Simulation summary

rock-salt CsCl (Fm-3m, no. 225) by GW (G0W0@PBEsol) → calculated lowest direct band-gap energy E_dir 7.668 eV; vs observed: CsCl (CsCl type, Pm-3m): band gap 8.3 eV (mostly low-temperature values)
GeSi2N4 (Pm, no. 6), uniaxially strained by +3% along [100], zero transverse strain by HSE06@PBE → calculated lowest direct band-gap energy E_dir 4.983 eV
W2S3Se, atomically thin sheet by GFN1-xTB (tight binding) → calculated lowest direct band-gap energy E_dir 2.140 eV
CdTe, P = 4 GPa by PBEsol0 → calculated lowest direct band-gap energy E_dir 2.326 eV; vs observed: CdTe (zinc blende, F-43m) at ambient pressure: band gap 1.47 eV (298 K)